DFT-HSE06 predicts that the Br vacancy in caesium bismuth bromide (P-3m1) (6i site at (0.16, 0.84, 0.66)) has a transition level above valence band (+1/0) of 1.96 eV, a transition level below conduction band (+1/0) of 1.17 eV, a transition level above valence band (0/-1) of 2.87 eV and a transition level below conduction band (0/-1) of 0.26 eV.